Computed values

compound & space group & method & remark & result \\
\hline
HgCd$_{2}$Se$_{3}$ & Cc, monoclinic & r²SCAN with spin–orbit coupling & The undoped crystal's own electrons and holes change the coefficient by 10 μV/K or more up to 10¹⁸ per cm³ at 600 K and up to 10¹⁹ at 900 K, and the second set's often at heavier doping and lower temperature too. Those values, of which some even have their sign reversed, hang on the gap, and on giving electrons and holes the same relaxation time. r2SCAN usually makes a gap too narrow. HSE06 gives these bands a gap of 0.81 eV & intrinsic S at room temperature -517 μV K⁻¹; intrinsic S at 600 K -253 μV K⁻¹; intrinsic S at 900 K -169 μV K⁻¹ \\
Sc2Se2S & C2/m & r²SCAN with spin–orbit coupling & The undoped crystal's own electrons and holes change the coefficient by 10 μV/K or more up to 10¹⁸ per cm³ at 900 K, and the second set's often at heavier doping and lower temperature too. Those values hang on the gap, and on giving electrons and holes the same relaxation time. r2SCAN usually makes a gap too narrow. HSE06 gives these bands a gap of 1.41 eV & intrinsic S at 600 K -95 μV K⁻¹; intrinsic S at 900 K -84 μV K⁻¹ \\
Ta$_{2}$Rh$_{2}$GaSb & I$\bar{4}$2d, tetragonal & HSE06 with spin–orbit coupling & - & thermopower S (undoped, a direction, 600 K) -546 μV K⁻¹; thermopower S (undoped, a direction, 900 K) -487 μV K⁻¹; undoped c-axis Seebeck coefficient at 600 K -790 μV K⁻¹; undoped c-axis Seebeck coefficient at 900 K -563 μV K⁻¹ \\
HfS$_{3}$ & Cmcm, orthorhombic & r²SCAN with spin–orbit coupling & The undoped crystal's own electrons and holes change the coefficient by 10 μV/K or more up to 10¹⁸ per cm³ at 900 K, and the second set's often at heavier doping and lower temperature too. Those values hang on the gap, and on giving electrons and holes the same relaxation time. r2SCAN usually makes a gap too narrow. HSE06 gives these bands a gap of 1.79 eV & intrinsic S at 600 K -508 μV K⁻¹; intrinsic S at 900 K -386 μV K⁻¹ \\
AgInSnS$_{4}$ & Imma, orthorhombic & r²SCAN with spin–orbit coupling & The undoped crystal's own electrons and holes change the coefficient by 10 μV/K or more up to 10¹⁹ per cm³ at 900 K, and the second set's often at heavier doping and lower temperature too. Those values hang on the gap, and on giving electrons and holes the same relaxation time. r2SCAN usually makes a gap too narrow. HSE06 gives these bands a gap of 1.45 eV & intrinsic S at 600 K -520 μV K⁻¹; intrinsic S at 900 K -358 μV K⁻¹ \\
YCuZnAs2 & P3m1 & r²SCAN with spin–orbit coupling & The undoped crystal's own electrons and holes change the coefficient by 10 μV/K or more up to 10¹⁸ per cm³ at 300 K, up to 10¹⁹ at 600 K and up to 10²⁰ at 900 K, and the second set's often at heavier doping and lower temperature too. Those values hang on the gap, and on giving electrons and holes the same relaxation time. r2SCAN usually makes a gap too narrow. HSE06 gives these bands a gap of 0.37 eV & intrinsic S at room temperature 33 μV K⁻¹; intrinsic S at 600 K 8 μV K⁻¹; intrinsic S at 900 K 5 μV K⁻¹ \\
AgAlO$_{2}$ & Pna2$_{1}$, orthorhombic & r²SCAN with spin–orbit coupling & The undoped crystal's own electrons and holes change the coefficient by 10 μV/K or more up to 10¹⁸ per cm³ at 900 K, and the second set's often at heavier doping and lower temperature too. Those values hang on the gap, and on giving electrons and holes the same relaxation time. r2SCAN usually makes a gap too narrow. HSE06 gives these bands a gap of 2.35 eV & thermopower S (undoped, a direction, 900 K) -674 μV K⁻¹; intrinsic b-axis thermopower at 900 K -654 μV K⁻¹; undoped c-axis Seebeck coefficient at 900 K -612 μV K⁻¹ \\
RuGa$_{2}$ & Fddd, orthorhombic & HSE06 with spin–orbit coupling & - & thermopower S (undoped, a direction, 600 K) 445 μV K⁻¹; thermopower S (undoped, a direction, 900 K) 302 μV K⁻¹; intrinsic b-axis thermopower at 600 K 310 μV K⁻¹; intrinsic b-axis thermopower at 900 K 207 μV K⁻¹; undoped c-axis Seebeck coefficient at 600 K 296 μV K⁻¹; undoped c-axis Seebeck coefficient at 900 K 204 μV K⁻¹ \\
SrSn3Te4 & P4/mmm & HSE06 with spin–orbit coupling & - & thermopower S (undoped, a direction, 300 K) 166 μV K⁻¹; thermopower S (undoped, a direction, 600 K) 171 μV K⁻¹; thermopower S (undoped, a direction, 900 K) 139 μV K⁻¹; undoped c-axis Seebeck coefficient at room temperature 38 μV K⁻¹; undoped c-axis Seebeck coefficient at 600 K -113 μV K⁻¹; undoped c-axis Seebeck coefficient at 900 K -163 μV K⁻¹ \\
Cu$_{2}$SnSeS$_{2}$ & Cmc2$_{1}$, orthorhombic & r²SCAN with spin–orbit coupling & The undoped crystal's own electrons and holes change the coefficient by 10 μV/K or more up to 10¹⁹ per cm³ at 300 K, up to 10²⁰ at 600 K and up to 10²⁰ at 900 K, and the second set's often at heavier doping and lower temperature too. Those values, of which some even have their sign reversed, hang on the gap, and on giving electrons and holes the same relaxation time. r2SCAN usually makes a gap too narrow. HSE06 gives these bands a gap of 0.60 eV & thermopower S (undoped, a direction, 300 K) -92 μV K⁻¹; thermopower S (undoped, a direction, 600 K) -106 μV K⁻¹; thermopower S (undoped, a direction, 900 K) -151 μV K⁻¹; intrinsic b-axis thermopower at room temperature -44 μV K⁻¹; intrinsic b-axis thermopower at 600 K -45 μV K⁻¹; intrinsic b-axis thermopower at 900 K -57 μV K⁻¹ \\
Zr2NiAs2 & P63/mmc & HSE06 with spin–orbit coupling & - & thermopower S (undoped, a direction, 300 K) -11 μV K⁻¹; thermopower S (undoped, a direction, 600 K) -21 μV K⁻¹; thermopower S (undoped, a direction, 900 K) -26 μV K⁻¹; undoped c-axis Seebeck coefficient at room temperature -17 μV K⁻¹; undoped c-axis Seebeck coefficient at 600 K -33 μV K⁻¹; undoped c-axis Seebeck coefficient at 900 K -45 μV K⁻¹ \\
MgHgS$_{2}$ & R3m, rhombohedral & HSE06 with spin–orbit coupling & - & intrinsic S at 900 K -618 μV K⁻¹ \\
Cd$_{3}$SiO$_{5}$ & P4/nmm, tetragonal & r²SCAN with spin–orbit coupling & - & intrinsic S at 900 K -649 μV K⁻¹ \\
chalcopyrite CuGaTe2 & I-42d & HSE06 with spin–orbit coupling & - & intrinsic S at 600 K -314 μV K⁻¹; intrinsic S at 900 K -164 μV K⁻¹ \\
CaSnSeS & Pmm2 & HSE06 with spin–orbit coupling & - & intrinsic S at room temperature 56 μV K⁻¹; intrinsic S at 600 K 58 μV K⁻¹; intrinsic S at 900 K 49 μV K⁻¹ \\
Pt$_{3}$Ge & I4/mcm, tetragonal & r²SCAN with spin–orbit coupling & The undoped crystal's own electrons and holes change the coefficient by 10 μV/K or more up to 10²¹ per cm³ at 300 K, up to 10²¹ at 600 K and up to 10²¹ at 900 K, and the second set's often at heavier doping and lower temperature too. Those values hang on the overlap, and on giving electrons and holes the same relaxation time. HSE06 gives these bands no gap & thermopower S (undoped, a direction, 300 K) 32 μV K⁻¹; thermopower S (undoped, a direction, 600 K) 17 μV K⁻¹; thermopower S (undoped, a direction, 900 K) 4 μV K⁻¹; undoped c-axis Seebeck coefficient at room temperature 48 μV K⁻¹; undoped c-axis Seebeck coefficient at 600 K 57 μV K⁻¹; undoped c-axis Seebeck coefficient at 900 K 47 μV K⁻¹ \\
BaSr3Si2 & Pmc21 & HSE06 with spin–orbit coupling & - & thermopower S (undoped, a direction, 600 K) -123 μV K⁻¹; thermopower S (undoped, a direction, 900 K) -186 μV K⁻¹; intrinsic b-axis thermopower at room temperature -582 μV K⁻¹; intrinsic b-axis thermopower at 600 K -387 μV K⁻¹; intrinsic b-axis thermopower at 900 K -305 μV K⁻¹ \\
Ba$_{5}$P$_{2}$O$_{2}$ & Ima2, orthorhombic & r²SCAN with spin–orbit coupling & - & thermopower S (undoped, a direction, 900 K) -590 μV K⁻¹; intrinsic b-axis thermopower at 900 K -688 μV K⁻¹; undoped c-axis Seebeck coefficient at 900 K -482 μV K⁻¹ \\
AgBO2 & Cc & r²SCAN with spin–orbit coupling & - & intrinsic S at 900 K -210 μV K⁻¹ \\
BiCuSnS$_{4}$ & Imma, orthorhombic & r²SCAN with spin–orbit coupling & The undoped crystal's own electrons and holes change the coefficient by 10 μV/K or more up to 10²⁰ per cm³ at 300 K, up to 10²⁰ at 600 K and up to 10²¹ at 900 K, and the second set's often at heavier doping and lower temperature too. Those values, of which some even have their sign reversed, hang on the overlap, and on giving electrons and holes the same relaxation time. r2SCAN can close a real gap. HSE06 gives these bands a gap of 0.29 eV & thermopower S (undoped, a direction, 300 K) -37 μV K⁻¹; thermopower S (undoped, a direction, 600 K) -44 μV K⁻¹; thermopower S (undoped, a direction, 900 K) -61 μV K⁻¹; intrinsic b-axis thermopower at room temperature 26 μV K⁻¹; intrinsic b-axis thermopower at 600 K -7 μV K⁻¹; intrinsic b-axis thermopower at 900 K -30 μV K⁻¹ \\
CuIn$_{3}$P$_{2}$S$_{2}$ & P$\bar{4}$m2, tetragonal & r²SCAN with spin–orbit coupling & The undoped crystal's own electrons and holes change the coefficient by 10 μV/K or more up to 10¹⁸ per cm³ at 300 K, up to 10¹⁹ at 600 K and up to 10²⁰ at 900 K, and the second set's often at heavier doping and lower temperature too. Those values, of which some even have their sign reversed, hang on the gap, and on giving electrons and holes the same relaxation time. r2SCAN usually makes a gap too narrow. HSE06 gives these bands a gap of 1.02 eV & thermopower S (undoped, a direction, 300 K) -375 μV K⁻¹; thermopower S (undoped, a direction, 600 K) -184 μV K⁻¹; thermopower S (undoped, a direction, 900 K) -132 μV K⁻¹; undoped c-axis Seebeck coefficient at 600 K -217 μV K⁻¹; undoped c-axis Seebeck coefficient at 900 K -169 μV K⁻¹ \\
NbFeSb half-Heusler & - & r²SCAN with spin–orbit coupling & The undoped crystal's own electrons and holes change the coefficient by 10 μV/K or more up to 10¹⁸ per cm³ at 600 K and up to 10¹⁹ at 900 K, and the second set's often at heavier doping and lower temperature too. Those values, of which some even have their sign reversed, hang on the gap, and on giving electrons and holes the same relaxation time. HSE06 gives these bands a gap of 1.25 eV & intrinsic S at 600 K -282 μV K⁻¹; intrinsic S at 900 K -176 μV K⁻¹ \\
Ba2TeSe5 & Cm & r²SCAN with spin–orbit coupling & The undoped crystal's own electrons and holes change the coefficient by 10 μV/K or more up to 10¹⁸ per cm³ at 600 K and up to 10¹⁹ at 900 K, and the second set's often at heavier doping and lower temperature too. Those values, of which some even have their sign reversed, hang on the gap, and on giving electrons and holes the same relaxation time. r2SCAN usually makes a gap too narrow. HSE06 gives these bands a gap of 0.99 eV & intrinsic thermopower along the third most conductive direction at 600 K -86 μV K⁻¹; intrinsic thermopower along the third most conductive direction at 900 K -31 μV K⁻¹ \\
BeCdSi$_{2}$As$_{4}$ & I$\bar{4}$, tetragonal & r²SCAN with spin–orbit coupling & - & intrinsic S at 900 K -145 μV K⁻¹ \\
Zn$_{4}$InAs$_{3}$ & R$\bar{3}$m, rhombohedral & HSE06 with spin–orbit coupling & - & thermopower S (undoped, a direction, 600 K) -18 μV K⁻¹; thermopower S (undoped, a direction, 900 K) -26 μV K⁻¹; undoped c-axis Seebeck coefficient at room temperature -4 μV K⁻¹; undoped c-axis Seebeck coefficient at 600 K -8 μV K⁻¹; undoped c-axis Seebeck coefficient at 900 K -11 μV K⁻¹ \\
Ca$_{4}$SbAsO & I4mm, tetragonal & r²SCAN with spin–orbit coupling & - & thermopower S (undoped, a direction, 900 K) -234 μV K⁻¹; undoped c-axis Seebeck coefficient at 900 K -106 μV K⁻¹ \\
Sn$_{3}$S$_{4}$ & R$\bar{3}$m, rhombohedral & HSE06 with spin–orbit coupling & - & thermopower S (undoped, a direction, 300 K) 10 μV K⁻¹; thermopower S (undoped, a direction, 600 K) 7 μV K⁻¹; thermopower S (undoped, a direction, 900 K) 6 μV K⁻¹; undoped c-axis Seebeck coefficient at room temperature 10 μV K⁻¹; undoped c-axis Seebeck coefficient at 600 K 11 μV K⁻¹; undoped c-axis Seebeck coefficient at 900 K 12 μV K⁻¹ \\
Cu2ZnSnTe2Se2 & C2 & r²SCAN with spin–orbit coupling & The undoped crystal's own electrons and holes change the coefficient by 10 μV/K or more up to 10¹⁹ per cm³ at 300 K, up to 10²⁰ at 600 K and up to 10²⁰ at 900 K, and the second set's often at heavier doping and lower temperature too. Those values, of which some even have their sign reversed, hang on the gap, and on giving electrons and holes the same relaxation time. r2SCAN usually makes a gap too narrow. HSE06 gives these bands a gap of 0.50 eV & intrinsic S at room temperature -96 μV K⁻¹; intrinsic S at 600 K -73 μV K⁻¹; intrinsic S at 900 K -50 μV K⁻¹ \\
kesterite Cu$_{2}$ZnSnS$_{4}$ & - & r²SCAN with spin–orbit coupling & The undoped crystal's own electrons and holes change the coefficient by 10 μV/K or more up to 10¹⁸ per cm³ at 600 K and up to 10¹⁹ at 900 K, and the second set's often at heavier doping and lower temperature too. Those values, of which some even have their sign reversed, hang on the gap, and on giving electrons and holes the same relaxation time. r2SCAN usually makes a gap too narrow. HSE06 gives these bands a gap of 1.32 eV & thermopower S (undoped, a direction, 300 K) -592 μV K⁻¹; thermopower S (undoped, a direction, 600 K) -270 μV K⁻¹; thermopower S (undoped, a direction, 900 K) -175 μV K⁻¹; undoped c-axis Seebeck coefficient at room temperature -543 μV K⁻¹; undoped c-axis Seebeck coefficient at 600 K -257 μV K⁻¹; undoped c-axis Seebeck coefficient at 900 K -147 μV K⁻¹ \\
HgZn3O4 & Pmn21 & r²SCAN with spin–orbit coupling & The undoped crystal's own electrons and holes change the coefficient by 10 μV/K or more up to 10¹⁹ per cm³ at 300 K, up to 10²⁰ at 600 K and up to 10²⁰ at 900 K, and the second set's often at heavier doping and lower temperature too. Those values, of which some even have their sign reversed, hang on the gap, and on giving electrons and holes the same relaxation time. r2SCAN usually makes a gap too narrow. HSE06 gives these bands a gap of 1.22 eV & undoped c-axis Seebeck coefficient at room temperature -158 μV K⁻¹; undoped c-axis Seebeck coefficient at 600 K -116 μV K⁻¹; undoped c-axis Seebeck coefficient at 900 K -102 μV K⁻¹ \\
Pt$_{5}$GaP & P4/mmm, tetragonal & r²SCAN with spin–orbit coupling & The undoped crystal's own electrons and holes change the coefficient by 10 μV/K or more up to 10²⁰ per cm³ at 300 K, up to 10²¹ at 600 K and up to 10²¹ at 900 K, and the second set's often at heavier doping and lower temperature too. Those values, of which some even have their sign reversed, hang on the overlap, and on giving electrons and holes the same relaxation time. r2SCAN can close a real gap. HSE06 gives these bands no gap & intrinsic S at room temperature 0 μV K⁻¹; intrinsic S at 600 K 0 μV K⁻¹; intrinsic S at 900 K -3 μV K⁻¹ \\
BaCaMgBi$_{2}$ & Cmc2$_{1}$, orthorhombic & HSE06 with spin–orbit coupling & - & undoped c-axis Seebeck coefficient at room temperature 252 μV K⁻¹; undoped c-axis Seebeck coefficient at 600 K 173 μV K⁻¹; undoped c-axis Seebeck coefficient at 900 K 142 μV K⁻¹ \\